We ran DFT-HSE06 on the bismuth molybdenum oxide Bi14Mo5O36 (C2) and found that its calculated smallest direct gap is 3.66 eV, its calculated E_gap with SO coupling is 3.49 eV and its calculated direct gap Eg,dir with spin-orbit coupling included is 3.52 eV.
When 121Sb Mössbauer spectroscopy of rubidium potassium zinc antimonide RbKZn2Sb2 (P-3m1) is calculated with r²SCAN+rVV10, the isomeric shift of Sb referred to InSb is 1.32 mm/s, the antimony nuclear quadrupole coupling e²Qq is 5.05 mm/s, the EFG tensor eigenvalue Vzz for Sb is -11.5 ×10²¹ V/m² and the Sb-site field-gradient asymmetry parameter is 0.00.
We ran r²SCAN+rVV10 on sulvanite-type Cu3NbTe4 (calculated at 600 K) and found that its phonon thermal conductivity (κph) is 2.6 W/(m·K), its kL (no isotope scattering) is 2.7 W/(m·K), its lattice thermal conductivity at a grain size of 100 nm is 1.7 W/(m·K), its thermal diffusivity α (lattice only) is 1.7 mm²/s, its ρc_v is 1.59 MJ/(m³ K) and its Cv-weighted anharmonic phonon linewidth as % of frequency is 3.0.
When MgAg2SnS4 (P-42m) is calculated with DFT-PBEsol, the bulk modulus K is 62 GPa.
We ran DFT (LDA) on the molybdenum tantalum tin sulfide MoTaSnS6 (Cm) and found that its DOS near EF (about ±0.2 eV) is 0.373 states/eV per atom.
When the copper vanadium fluoride CuVF6 (I4/mmm) is calculated with DFT-HSE06, the max abs(m) in Cu atomic spheres is 0.85 Bohr magnetons and the max abs(m) in V atomic spheres is 0.75 Bohr magnetons.
We ran DFT-r2SCAN on the lithium tantalum oxide LiTaO3 (C2/m) and found that its ∂Eg/∂p is 6.2 meV/GPa, its calculated slope of Eg versus the natural logarithm of volume is -0.41 eV, its calculated dE_g^dir/d ln V is -0.63 eV and its hydrostatic bulk modulus is 67.2 GPa. As measured, LiTaO3 (R3c) has a bulk modulus of 125.9 GPa (single crystal, 298 K, constant E, Reuss value from measured single-crystal elastic constants).
We ran DFT-PBEsol on a (11-20)-cut slab of tantalum cobalt nickel silicide TaCo2NiSi5 (thickness ≈ 8 Å, indices referred to the ordered cell, Pt substituted for the outermost Co) and found that its average nearest-neighbor distance ⟨dNN⟩ is 2.323 angstrom, its height difference Δz between the highest and lowest atoms is 6.101 angstrom and its first-neighbor distance from a substitutional site to the film's host atoms is 2.400 angstrom.
When MgCr2Se4 (Fd-3m) (at 600 K) is calculated with DFT-r2SCAN, the heat-carrier mean free path (median) is 61 nm, the median speed of heat-carrying phonons is 2.5 km/s and the median phonon scattering time for heat-carrying modes is 24 ps.
We ran r²SCAN+rVV10 on the calcium cadmium arsenide Ca2CdAs2 (Cmc21) and found that its formation energy relative to the convex hull is 0.0 meV per atom, its cohesive energy Ec is 3.50 eV per atom and its crystallographic density Dx is 4.54 g/cm^3.
We ran r²SCAN+rVV10 on InOBr (Pmmn) and found that its 5s-projected electron count per In site in the occupied bands is 0.7, its normalized first moment of the occupied In 5s projected density of states about the VBM is -4.72 eV, its 5p-projected electron count per In site in the occupied bands is 0.8, its normalized first moment of the occupied In 5p projected density of states about the VBM is -2.63 eV, its 2p-projected electron count per O site in the occupied bands is 4.9 and its normalized first moment of the occupied O 2p projected density of states about the VBM is -2.14 eV.
When YCu2Si (Cmcm) is calculated with DFT-r2SCAN, the mean atomic volume is 16.9 Å³/atom.
We ran DFT-HSE06 on the barium silver hafnium sulfide Ba2Ag2HfS5 (C2/m) and found that its E_form is -1.52 eV per atom.
When the magnesium tungsten molybdenum nitride Mg2WMoN4 (P-6m2) is calculated with DFT-r2SCAN, the EFG tensor eigenvalue Vzz for Mg is -0.137 ×10²¹ V/m², the Mg-site field-gradient asymmetry parameter is 0.00, the modulus of the magnesium nuclear quadrupole coupling e²Qq/h is 0.660 MHz, the frequency of the uppermost Mg NQR line is 0.198 MHz, the EFG tensor eigenvalue Vzz for W is -5.18 ×10²¹ V/m² and the W-site field-gradient asymmetry parameter is 0.00.
We ran HSE06 with spin–orbit coupling on holes in Na2MgB4N4H20 (I41/a) (remark: The holes are so heavy that they may hop rather than move in bands, which the calculation assumes) and found that its thermopower at 900 K for a doping level of 1e+18 cm⁻³ is 835 uV/K, its thermopower at 900 K for a doping level of 1e+19 cm⁻³ is 636 uV/K, its thermopower at 900 K for a doping level of 1e+20 cm⁻³ is 438 uV/K and its thermopower at 900 K for a doping level of 1e+21 cm⁻³ is 238 uV/K.
When the cesium thallium iodide Cs2TlI3 (Immm) is calculated with r²SCAN+rVV10, the 5p-projected electron count per Cs site in the occupied bands is 6.0, the normalized first moment of the occupied Cs 5p projected density of states about the VBM is -7.26 eV, the 6s-projected electron count per Tl site in the occupied bands is 2.0, the normalized first moment of the occupied Tl 6s projected density of states about the VBM is -3.75 eV, the 6p-projected electron count per Tl site in the occupied bands is 0.9 and the 5p-projected electron count per I site in the occupied bands is 5.6.